Calculated properties

- LaZrAsO in No. 129: r2SCAN distance to the convex hull 144 meV per atom, cohesive energy (E$_{coh}$) 6.07 eV per atom, electronic DOS g(E$_F$) 0.51 per eV per atom, γ$_{bare}$ 4.80 mJ/(mol K²), theoretical density 6.28 g/cm3
- La$_2$Zn in No. 12: r2SCAN distance to the convex hull 57 meV per atom, cohesive energy (E$_{coh}$) 3.30 eV per atom, electronic DOS g(E$_F$) 0.92 per eV per atom, γ$_{bare}$ 6.54 mJ/(mol K²), theoretical density 6.32 g/cm3
- PdAu in No. 10: r2SCAN distance to the convex hull 24 meV per atom, cohesive energy (E$_{coh}$) 3.85 eV per atom, electronic DOS g(E$_F$) 0.60 per eV per atom, γ$_{bare}$ 2.84 mJ/(mol K²), theoretical density 15.54 g/cm3, heat of formation with spin-orbit effects included -0.097 eV per atom
- Pd$_3$V$_4$Te$_{16}$ in No. 12: r²SCAN+rVV10 distance to the convex hull 86 meV per atom, cohesive energy (E$_{coh}$) 3.52 eV per atom, electronic DOS g(E$_F$) 0.38 per eV per atom, γ$_{bare}$ 20.7 mJ/(mol K²), theoretical density 7.10 g/cm3, heat of formation with spin-orbit effects included -0.335 eV per atom
- Rh4Sn3P in Pm: r2SCAN distance to the convex hull 74 meV per atom, cohesive energy (E$_{coh}$) 4.89 eV per atom, electronic DOS g(E$_F$) 0.45 per eV per atom, γ$_{bare}$ 8.56 mJ/(mol K²), theoretical density 9.50 g/cm3, heat of formation with spin-orbit effects included -0.517 eV per atom
- La$_2$Ir$_3$Al in No. 166: r2SCAN distance to the convex hull 13 meV per atom, cohesive energy (E$_{coh}$) 6.34 eV per atom, electronic DOS g(E$_F$) 0.34 per eV per atom, γ$_{bare}$ 4.86 mJ/(mol K²), theoretical density 12.72 g/cm3, heat of formation with spin-orbit effects included -0.848 eV per atom
- MgHfAuIn in No. 99: r2SCAN distance to the convex hull 66 meV per atom, cohesive energy (E$_{coh}$) 3.86 eV per atom, electronic DOS g(E$_F$) 0.47 per eV per atom, γ$_{bare}$ 4.40 mJ/(mol K²), theoretical density 10.65 g/cm3, heat of formation with spin-orbit effects included -0.394 eV per atom
- Sr2Pd4ZnIn3 in P-4m2: r2SCAN distance to the convex hull 54 meV per atom, cohesive energy (E$_{coh}$) 3.51 eV per atom, electronic DOS g(E$_F$) 0.46 per eV per atom, γ$_{bare}$ 10.9 mJ/(mol K²), theoretical density 7.39 g/cm3
- ordered YNi$_2$As$_{0.5}$P$_{1.5}$ in No. 115: r2SCAN distance to the convex hull 79 meV per atom, cohesive energy (E$_{coh}$) 4.98 eV per atom, electronic DOS g(E$_F$) 0.34 per eV per atom, γ$_{bare}$ 4.00 mJ/(mol K²), theoretical density 6.61 g/cm3
- Mn$_5$Pd$_6$Ge in No. 12: r2SCAN distance to the convex hull 37 meV per atom, cohesive energy (E$_{coh}$) 4.21 eV per atom, electronic DOS g(E$_F$) 0.31 per eV per atom, γ$_{bare}$ 8.9 mJ/(mol K²), theoretical density 9.23 g/cm3
- BiPdS in No. 198: r2SCAN distance to the convex hull 0.0 meV per atom, cohesive energy (E$_{coh}$) 3.51 eV per atom, electronic DOS g(E$_F$) 0.34 per eV per atom, γ$_{bare}$ 2.40 mJ/(mol K²), theoretical density 9.03 g/cm3, heat of formation with spin-orbit effects included -0.349 eV per atom
- ordered ScSe$_{0.5}$S$_{0.5}$ in No. 160: r2SCAN distance to the convex hull 39 meV per atom, cohesive energy (E$_{coh}$) 5.36 eV per atom, electronic DOS g(E$_F$) 0.14 per eV per atom, γ$_{bare}$ 0.64 mJ/(mol K²), theoretical density 4.39 g/cm3
- ThCu$_4$Au in No. 216: r2SCAN distance to the convex hull 0.0 meV per atom, cohesive energy (E$_{coh}$) 4.46 eV per atom, electronic DOS g(E$_F$) 0.51 per eV per atom, γ$_{bare}$ 7.20 mJ/(mol K²), theoretical density 12.11 g/cm3, heat of formation with spin-orbit effects included -0.316 eV per atom
- RbTl2CuCl5 in I4/mcm: r²SCAN+rVV10 distance to the convex hull 32 meV per atom, cohesive energy (E$_{coh}$) 3.12 eV per atom, electronic DOS g(E$_F$) 0.40 per eV per atom, γ$_{bare}$ 8.46 mJ/(mol K²), theoretical density 5.06 g/cm3, heat of formation with spin-orbit effects included -1.276 eV per atom
- Ti$_2$NiIr$_2$AgAl$_2$ in No. 115: r2SCAN distance to the convex hull 104 meV per atom, cohesive energy (E$_{coh}$) 5.48 eV per atom, electronic DOS g(E$_F$) 0.52 per eV per atom, γ$_{bare}$ 9.76 mJ/(mol K²), theoretical density 10.11 g/cm3, heat of formation with spin-orbit effects included -0.683 eV per atom
- Zr$_3$Ni in No. 62: r2SCAN distance to the convex hull 27 meV per atom, cohesive energy (E$_{coh}$) 5.63 eV per atom, electronic DOS g(E$_F$) 0.78 per eV per atom, γ$_{bare}$ 7.32 mJ/(mol K²), theoretical density 6.85 g/cm3
- Y$_3$GeTe$_2$ in No. 12: r²SCAN+rVV10 distance to the convex hull 0.0 meV per atom, cohesive energy (E$_{coh}$) 5.21 eV per atom, electronic DOS g(E$_F$) 0.33 per eV per atom, γ$_{bare}$ 4.68 mJ/(mol K²), theoretical density 5.90 g/cm3, heat of formation with spin-orbit effects included -1.521 eV per atom
- Hf$_5$Ge$_3$B in No. 193: r2SCAN distance to the convex hull 10 meV per atom, cohesive energy (E$_{coh}$) 6.32 eV per atom, electronic DOS g(E$_F$) 0.53 per eV per atom, γ$_{bare}$ 11.16 mJ/(mol K²), theoretical density 12 g/cm3, heat of formation with spin-orbit effects included -0.802 eV per atom
- Y$_6$NiGa$_2$ in No. 189: r2SCAN distance to the convex hull 45 meV per atom, cohesive energy (E$_{coh}$) 4.30 eV per atom, electronic DOS g(E$_F$) 0.70 per eV per atom, γ$_{bare}$ 14.76 mJ/(mol K²), theoretical density 5.22 g/cm3
- Zr$_3$N in No. 67: r2SCAN distance to the convex hull 62 meV per atom, cohesive energy (E$_{coh}$) 6.44 eV per atom, electronic DOS g(E$_F$) 0.58 per eV per atom, γ$_{bare}$ 5.48 mJ/(mol K²), theoretical density 6.61 g/cm3
- Pd$_{12}$In$_3$Sn in No. 123: r2SCAN distance to the convex hull 24 meV per atom, cohesive energy (E$_{coh}$) 4.21 eV per atom, electronic DOS g(E$_F$) 0.68 per eV per atom, γ$_{bare}$ 25.8 mJ/(mol K²), theoretical density 11.29 g/cm3, heat of formation with spin-orbit effects included -0.475 eV per atom
- La$_3$SbAs in No. 62: r²SCAN+rVV10 distance to the convex hull 46 meV per atom, cohesive energy (E$_{coh}$) 5.05 eV per atom, electronic DOS g(E$_F$) 0.42 per eV per atom, γ$_{bare}$ 4.95 mJ/(mol K²), theoretical density 6.40 g/cm3, heat of formation with spin-orbit effects included -1.346 eV per atom
- CaMgGa$_6$ in No. 25: r2SCAN distance to the convex hull 116 meV per atom, cohesive energy (E$_{coh}$) 2.81 eV per atom, electronic DOS g(E$_F$) 0.31 per eV per atom, γ$_{bare}$ 5.92 mJ/(mol K²), theoretical density 5.08 g/cm3
- YMg$_3$Au$_2$ in No. 26: r2SCAN distance to the convex hull 3 meV per atom, cohesive energy (E$_{coh}$) 3.31 eV per atom, electronic DOS g(E$_F$) 0.46 per eV per atom, γ$_{bare}$ 6.48 mJ/(mol K²), theoretical density 7.23 g/cm3, heat of formation with spin-orbit effects included -0.645 eV per atom
- TiTaNi$_4$ in No. 123: r2SCAN distance to the convex hull 56 meV per atom, cohesive energy (E$_{coh}$) 5.56 eV per atom, electronic DOS g(E$_F$) 0.41 per eV per atom, γ$_{bare}$ 5.82 mJ/(mol K²), theoretical density 10.2 g/cm3, heat of formation with spin-orbit effects included -0.355 eV per atom
- BaYAu$_2$Ge$_2$ in No. 164: r2SCAN distance to the convex hull 8 meV per atom, cohesive energy (E$_{coh}$) 4.29 eV per atom, electronic DOS g(E$_F$) 0.61 per eV per atom, γ$_{bare}$ 8.64 mJ/(mol K²), theoretical density 8.71 g/cm3, heat of formation with spin-orbit effects included -0.849 eV per atom
- K$_3$NaHg$_2$F$_9$ in No. 164: r2SCAN distance to the convex hull 28 meV per atom, cohesive energy (E$_{coh}$) 3.10 eV per atom, electronic DOS g(E$_F$) 0.16 per eV per atom, γ$_{bare}$ 5.7 mJ/(mol K²), theoretical density 4.66 g/cm3, heat of formation with spin-orbit effects included -2.266 eV per atom
- BiAm$_3$O$_3$ in No. 12: r2SCAN distance to the convex hull 0.0 meV per atom, cohesive energy (E$_{coh}$) 5.11 eV per atom, electronic DOS g(E$_F$) 0.62 per eV per atom, γ$_{bare}$ 10.29 mJ/(mol K²), theoretical density 11.31 g/cm3, heat of formation with spin-orbit effects included -2.645 eV per atom
- ZrNb$_4$ in No. 12: r2SCAN distance to the convex hull 64 meV per atom, cohesive energy (E$_{coh}$) 6.22 eV per atom, electronic DOS g(E$_F$) 1.49 per eV per atom, γ$_{bare}$ 17.55 mJ/(mol K²), theoretical density 8.13 g/cm3
- Y$_6$GaTe$_5$ in No. 12: r²SCAN+rVV10 distance to the convex hull 0.0 meV per atom, cohesive energy (E$_{coh}$) 4.97 eV per atom, electronic DOS g(E$_F$) 0.43 per eV per atom, γ$_{bare}$ 12.0 mJ/(mol K²), theoretical density 5.99 g/cm3, heat of formation with spin-orbit effects included -1.490 eV per atom
- AgCu$_2$SnTe$_4$ in No. 121: r²SCAN+rVV10 distance to the convex hull 11 meV per atom, cohesive energy (E$_{coh}$) 3.25 eV per atom, electronic DOS g(E$_F$) 0.45 per eV per atom, γ$_{bare}$ 8.48 mJ/(mol K²), theoretical density 6.24 g/cm3, heat of formation with spin-orbit effects included -0.131 eV per atom
- HfZr$_2$O in No. 52: r2SCAN distance to the convex hull 21 meV per atom, cohesive energy (E$_{coh}$) 6.63 eV per atom, electronic DOS g(E$_F$) 0.42 per eV per atom, γ$_{bare}$ 3.96 mJ/(mol K²), theoretical density 8.79 g/cm3, heat of formation with spin-orbit effects included -1.482 eV per atom